Simulation summary

Ba3Pd2Zn2 [Immm, no. 71] | r²SCAN | plasma energy: 3.1 eV | root mean square Fermi speed: 0.39 ×10⁶ m/s | states of both spins at Fermi level: 0.73 per eV per atom | electron phonon coupling lambda: 0.49 | transport electron phonon coupling: 0.49 | phonon energy below which half of the transport coupling lies: 7.7 meV